PBEsol on HSE06 bands gives electron carriers in delafossite LaCuO$_{2}$ (remark: Along at least one direction, the mobility isn't converged; The power factor isn't converged with the carriers' mesh of wavevectors) a drift mobility at 300 K of 33 cm²/(V s), a weighted mobility at 300 K of 73 cm²/(V s), a diffusion coefficient at 300 K of 0.85 cm²/s, a momentum relaxation time at 300 K of 13 fs, a conductivity mass at 300 K of 0.71 m_e and a density of states mass of all valleys at 300 K of 1.7 m_e.

PBEsol on HSE06 bands gives electrons in hexagonal Li2O2 (P63/mmc) a drift mobility at 300 K of 26 cm²/(V s), a weighted mobility at 300 K of 40 cm²/(V s), a diffusion coefficient at 300 K of 0.67 cm²/s, a momentum relaxation time at 300 K of 13 fs, an acoustic branches share of resistance to nearest 5 percent of 5 and a conductivity mass at 300 K of 0.89 m_e.

PBEsol on HSE06 bands with spin–orbit coupling predicts that holes in 1T-PtS$_{2}$ (remark: Along at least one direction, the mobility isn't converged) has a drift mobility at 300 K of 40 cm²/(V s), a weighted mobility at 300 K of 250 cm²/(V s), a diffusion coefficient at 300 K of 1.0 cm²/s, a momentum relaxation time at 300 K of 21 fs, a conductivity mass at 300 K of 0.93 m_e and a density of states mass of all valleys at 300 K of 3.4 m_e.

PBEsol on HSE06 bands with spin–orbit coupling predicts that holes in stibnite Sb2S3 (Pnma) has a drift mobility at 300 K of 43 cm²/(V s), a weighted mobility at 300 K of 23 cm²/(V s), a diffusion coefficient at 300 K of 1.1 cm²/s, a momentum relaxation time at 300 K of 19 fs, an acoustic branches share of resistance to nearest 5 percent of 5 and a conductivity mass at 300 K of 0.76 m_e.

PBEsol on HSE06 bands with spin–orbit coupling predicts that holes in Zr$_{3}$GeO$_{8}$ (I$\bar{4}$2m, #121) (remark: The power factor isn't converged with the carriers' mesh of wavevectors) has a drift mobility at 300 K of 6.5 cm²/(V s), a weighted mobility at 300 K of 41 cm²/(V s), a diffusion coefficient at 300 K of 0.17 cm²/s, a momentum relaxation time at 300 K of 9.4 fs, an acoustic branches share of resistance to nearest 5 percent of 10 and a conductivity mass at 300 K of 2.5 m_e.